Simulation summary

| Formula | Space group | Theory | Result |
|---|---|---|---|
| trigonal Ta<sub>3</sub>NbNi<sub>8</sub> | P3m1, No. 156 | PBEsol | volume of the conventional unit cell 149.5 Å³; number of formula units Z 1; volume per atom 12.46 Å³ |
| trigonal InGaTeO<sub>6</sub> | P312, No. 149 | HSE06 | volume of the conventional unit cell (Z = 1) 97.56 Å³ |
| tetragonal CaPt<sub>3</sub>B | P4mm, No. 99 | r2SCAN+D3(BJ)-ATM | volume of the conventional unit cell 77.89 Å³; number of atoms in the cell 5 |
| Y5PdAu4 | P4/mmm | r²SCAN | volume of the conventional unit cell (Z = 1) 227.3 Å³ |